DFT results

[r2SCAN+U] CdFeSn(PO4)3 in No. 161: zz component of the Cd electric-field-gradient tensor in its principal axis system = -8.64 ×10²¹ V/m², asymmetry parameter η of the Cd EFG tensor = 0.00, zz component of the Fe electric-field-gradient tensor in its principal axis system = 0.76 ×10²¹ V/m², asymmetry parameter η of the Fe EFG tensor = 0.00, zz component of the Sn electric-field-gradient tensor in its principal axis system = 0.60 ×10²¹ V/m², asymmetry parameter η of the Sn EFG tensor = 0.00
[r2SCAN+rVV10] TeSe in No. 1, absolute temperature 300 K: median group velocity of heat-carrying phonons along the direction of highest thermal conductivity = 1.6 km/s, median lifetime of heat-carrying phonons along the direction of highest thermal conductivity = 13 ps
[r2SCAN+U] ZrVO4 in I41md: net magnetization = 0.17 T
[r2SCAN] HfSn2 in No. 180: plasma frequency ωp = 4.7 eV, rms electron speed at EF = 0.70 ×10⁶ m/s, total density of states at EF (spin up + spin down) = 0.38 per eV per atom, EPC constant λ = 0.36, transport EPC parameter = 0.36, λtr-weighted median phonon energy = 12 meV
[r2SCAN] Sr4GaGe3 in No. 25: reflectance (λ = 450 nm) = 45 %, reflectance (λ = 550 nm) = 42 %, reflectance (λ = 633 nm) = 38 %, reflectance (λ = 650 nm) = 37 %
[r2SCAN] Ga5AlP5As in No. 156: lowest zone-center optical phonon frequency (negative if imaginary) = 50.57 1/cm, average lattice thermal conductivity at 300 K = 63.40 W m-1 K-1, κ_lat ⊥ c at 300 K = 71.02 W m-1 K-1, isotropic average of the lattice thermal conductivity tensor at 300 K in the absence of isotopic disorder = 66.51 W m-1 K-1
[r2SCAN with HSE06 band edges] LiNbO3-type ZnTiO3, O(i): no. of unpaired electrons for defect charge +2 = 0.00, no. of unpaired electrons for defect charge +1 = 1, no. of unpaired electrons for defect charge 0 = 0.00, no. of unpaired electrons for defect charge -2 = 0.00
[HSE06] KTc(PO4)2 in No. 148: calculated minimum direct band gap = 1.69 eV
[r2SCAN] hexagonal Pd2As: resistivity–mean free path product along the worst axis = 16.2 ×10⁻¹⁶ Ω m²
[r2SCAN] Na2UTiSe4 in No. 10: cohesive energy = 4.29 eV atom⁻¹, ρ = 5.56 g/cm3, formation enthalpy with spin-orbit coupling = -1.489 eV atom⁻¹
[r2SCAN] Sr4Ti3IrO12 in No. 83: E above hull = 0.0 meV atom⁻¹, cohesive energy = 6.18 eV atom⁻¹, ρ = 6.09 g/cm3, formation enthalpy with spin-orbit coupling = -3.064 eV atom⁻¹
[HSE06] Ba2MgC6O6N6 in No. 148, V(Mg) (remark: further charges may be stable): (-/2-) CTL above the VBM = 0.62 eV, (-/2-) CTL below the CBM = 5.07 eV
[r2SCAN+rVV10 with HSE06 band edges] Rb3Pr3P4S16 in No. 2, Pr(i) (remark: further charges may be stable; 4f levels left out): (3+/+) CTL above the VBM = 1.50 eV, (3+/+) CTL below the CBM = 1.77 eV, (0/-) CTL above the VBM = 2.27 eV, (0/-) CTL below the CBM = 1.00 eV
[r2SCAN] Y3CoSn3 in No. 12: magnitude of the Co spin magnetic moment with spin-orbit coupling = 1.59 μB
[r2SCAN] HgCrO4 in No. 63: B0 = 49 GPa
[r2SCAN] elpasolite Rb2KGaF6 in No. 225: number of 4p electrons per rubidium atom in filled states = 6.0, VBM-referenced center of mass of the occupied Rb 4p partial DOS = -7.02 eV, number of 3p electrons per potassium atom in filled states = 6.0, VBM-referenced center of mass of the occupied K 3p partial DOS = -9.03 eV, number of 4s electrons per gallium atom in filled states = 0.4, VBM-referenced center of mass of the occupied Ga 4s partial DOS = -4.15 eV
[r2SCAN] Sr2MnIr3Ge4 in No. 115: magnetic moment per atom = 0.00 Bohr magnetons per atom
[PBEsol] Nb2V3Mo in No. 166, -1% equibiaxial strain in (0001): total energy per atom referenced to zero strain = 2.634 meV atom⁻¹, mean in-plane stress (negative in compression) = -2.832 GPa
[rev-vdW-DF2] ordered SnS1.5Te0.5 in No. 156: lowest zone-center optical phonon frequency (negative if imaginary) = 29.60 1/cm
[r2SCAN] YbCuW2O8 in No. 13: magnitude of the Yb spin magnetic moment with spin-orbit coupling = 0.59 μB, magnitude of the Cu spin magnetic moment with spin-orbit coupling = 0.25 μB, net spin magnetisation including spin-orbit coupling = 0.89 μB per formula unit
[r2SCAN with spin–orbit coupling] pyrochlore In2Ge2O7, hole transport: maximum PF/τ at 300 K = 28 ×10¹⁰ W/(m K² s), maximum PF/τ at 600 K = 34 ×10¹⁰ W/(m K² s), maximum PF/τ at 900 K = 33 ×10¹⁰ W/(m K² s)
[r2SCAN+U] monoclinic CeNbO4, absolute temperature 300 K: median heat-carrier MFP = 9.7 nm, median heat-carrier speed = 2.8 km/s, median phonon scattering time for heat-carrying modes = 3.5 ps
[r2SCAN] La4As3O4 in No. 38, (100) face, half a layer of LaO termination above As: outward relaxation of surface La atoms relative to the slab center = -0.29 Å, outward relaxation of surface O atoms relative to the slab center = -0.08 Å
[r2SCAN] Zr3NiGe3 in No. 12: resistivity–mean free path product along the worst axis = 31.8 ×10⁻¹⁶ Ω m²
[r2SCAN+U shifted to the HSE06 gap] K3Ra2UO6 in No. 12: direct-transition absorption onset at α = 1 × 10⁴ cm⁻¹ = 4.79 eV, calculated optical absorption onset relative to Eg = 1.72 eV, direct-transition absorption onset at α = 10 × 10⁴ cm⁻¹ = 5.36 eV, direct-transition absorption coefficient α(589 nm) = 0.00 per μm, theoretical maximum power conversion efficiency of a 0.5 μm thick solar cell from direct absorption = 0.3 %
[r2SCAN] CaAg2AlF8 in No. 10: zz component of the Al electric-field-gradient tensor in its principal axis system = -0.69 ×10²¹ V/m², asymmetry parameter η of the Al EFG tensor = 0.64, magnitude of the Al quadrupole coupling constant = 2.44 MHz, highest ν_NQR(Al) = 0.686 MHz
[r2SCAN] MnP-type RuP: magnetic moment per atom = 0.00 Bohr magnetons per atom
[r2SCAN] Ta0.75Ti0.25Fe2 in No. 194, randomly substituted solid solution: formation energy from the elements = -0.11 eV atom⁻¹
[r2SCAN+rVV10] monoclinic Ta2O5 (111) on a fcc Ni (110) substrate (remark: this method missed its lab check): optical dielectric constant of the film along the surface normal = 4.98
[a learned potential, harmonic, on a structure that the potential relaxed and DFT didn't] CaCrP2O7 in No. 14, element: Ca: wavenumber of the lowest-lying q = 0 optical phonon computed with an ML potential (negative for an unstable mode) = 75 1/cm, ω_max(Γ) (MLIP, no LO-TO splitting) = 1217 1/cm, lowest phonon frequency at cell-doubling wavevectors from a machine-learning potential (negative if imaginary) = 46 1/cm, imaginary soft-mode frequency from an ML potential (most negative value, 0 if none) = 0 1/cm, MLIP maximum phonon frequency = 1219 1/cm, average vibrational frequency calculated with a machine-learned force field = 497 1/cm
[r2SCAN shifted to the HSE06 gap] Ca2MnN2 in No. 12: calculated optical absorption onset relative to Eg = 0.01 eV, direct-transition absorption onset at α = 10 × 10⁴ cm⁻¹ = 0.68 eV, direct-transition absorption coefficient α(589 nm) = 23 per μm, theoretical maximum power conversion efficiency of a 0.5 μm thick solar cell from direct absorption = 21.4 %
[r2SCAN+rVV10] Sb3AsTe3 in No. 166: resistivity–mean free path product along the worst axis = 895 ×10⁻¹⁶ Ω m²